First-principles data

| formula | symmetry | system | functional | remark | result | experiment |
|---|---|---|---|---|---|---|
| TaRh₂ | #65 | +0.8% (001) biaxial strain | DFT (PBEsol) | without LO-TO splitting | highest phonon wavenumber at q = 0 (without LO–TO splitting) 235 1/cm | - |
| Zn₃Te₂Se(3 3 -1) | #9 | - | DFT (r2SCAN) | - | surface energy 0.3 J/m^2 | - |
| C₃H₁₀CdNO₇P | #9 | - | r2SCAN+rVV10 | - | calculated direct band gap 5.37 eV | - |
| Zr₃Bi₂Sb | #63 | - | r2SCAN+rVV10 | - | formation energy from the elements -0.6 eV per atom | - |
| Cd2TeSe | P-4m2 | - | r2SCAN+rVV10 | - | shear modulus 14 GPa; Young's modulus of elasticity 38 GPa | - |
| MnSc₂S₄ | #12 | temperature: 600 K | DFT (r2SCAN) | - | lattice thermal conductivity 1.8 W/mK; κL (isotopically pure) 1.8 W/mK; polycrystalline lattice thermal conductivity (100 nm grain size) 1.5 W/mK; thermal diffusivity α (lattice only) 0.91 mm²/s; ρc_v 1.99 MJ/(m³ K); heat-capacity-weighted anharmonic phonon linewidth as a percentage of frequency 5.7 | - |
| BaAgTeF | P4/nmm | Ba on Ag's site, in the growth that favours it most | r2SCAN+rVV10 with HSE06 band edges | - | E_f(q = +1, EF = E_VBM) 2.08 eV | - |
| tetragonal CHN | - | P = 0.5 GPa | vdW-DF-cx | without LO-TO splitting | highest phonon wavenumber at q = 0 (without LO–TO splitting) 2873 1/cm | - |
| La₇Ru₂Ge₂ | #44 | - | DFT (r2SCAN) | - | absorptive part of the interband relative permittivity at 0.5 eV 63; absorptive part of the interband relative permittivity at 0.75 eV 33; absorptive part of the interband relative permittivity at 1 eV 27; absorptive part of the interband relative permittivity at 1.25 eV 26; absorptive part of the interband relative permittivity at 1.5 eV 31; absorptive part of the interband relative permittivity at 2 eV 26 | - |
| CdSbI | #11 | - | SevenNet-l3i5+D3(BJ) (machine-learned potential) | doubtful: it relaxed to a cell whose proportions differ from the given one's by over 8% | B0 16 GPa | - |
| face-centered cubic Ti | - | - | DFT-LDA | - | c44 57.78 GPa; Poisson's ratio (Hill) 0.376; longitudinal sound speed in the polycrystalline material 5.815 km/s; transverse wave speed cT in a polycrystalline solid 2.595 km/s; Debye temperature from elastic wave velocities 345.8 K | Ti (P63/mmc): transverse speed of sound = 3125 m/s (298 K), Debye temperature = 430 K (approximate value); Ti (hcp, P63/mmc): Poisson's ratio = 0.33; Ti (phase not stated): longitudinal speed of sound = 6070 m/s (polycrystal, 293 K, isotropic, unbounded solid) |
| ScPd6In5 | Cmmm | - | DFT (r2SCAN) | - | unscreened plasma energy of the conduction electrons 5.34 eV; lowest of the three principal unscreened plasma energies 4.86 eV; lowest plasmon frequency 11.87 eV; −Re(ε)/Im(ε) at a wavelength of 633 nm 0.29; total solar absorptance of an opaque surface 36 %; luminous transmittance of a 10 nm thick film 32 % | - |
| GaAl₂(PO₄)₃ | #5 | - | QSGW with the vertex | - | quasiparticle band gap from QSGW including vertex corrections 10.41 eV; smallest direct gap in vertex-corrected quasiparticle self-consistent GW 10.52 eV | - |
| Cu₂CdSiS₂Se₂ | #42 | - | BLYP+D3 | - | formation energy from the elements -0.5 eV per atom | - |
| AgHg₂GaTe₄ | #121 | - | MACE-MPA-0 (machine-learned potential) | - | lowest optical phonon frequency at Γ (imaginary shown as negative) 27.48 1/cm | - |
| K₂Pd₃PtSe₆ | #166 | - | r2SCAN+rVV10 shifted to the HSE06 gap | - | refractive index in the long-wavelength limit 3.07; electronic dielectric constant 9.40; real part of the complex refractive index at 589 nm 4.44; birefringence Δn at long wavelengths 0.610; optical birefringence at 589 nm 1.252; threshold energy for direct absorption of 1 per micrometer 1.90 eV | - |